DFT results

## body-centered tetragonal In(001)/scheelite CaWO₄(001) stack
r²SCAN+rVV10 results
remark: this method failed a lab check: work of separation
work of separation (WoS): 0.355 J m-2

## Y2TeSe (R3m), -0.75% uniaxial strain along [11-20]
HSE12s results
volume per atom: 26.2 Å³/atom